First-principles data

Crystal	Symmetry	Method	Result
MgCrB4	P6/mmm	r2SCAN + SOC	magnetocrystalline anisotropy K 0.20 MJ/m³; magneto-crystalline anisotropy energy E_MCA 0.067 meV per magnetic atom
Fe2RhPt4Cu	P4mm, No. 99	r2SCAN + SOC	magnetocrystalline anisotropy K 6.52 MJ/m³; magneto-crystalline anisotropy energy E_MCA 2.3 meV per magnetic atom; magnetic anisotropy field HK 18 T; magnetic hardness parameter 3.08; theoretical limit of the magnetic energy product (BH)_max 172 kJ/m³; net spin magnetization 0.93 T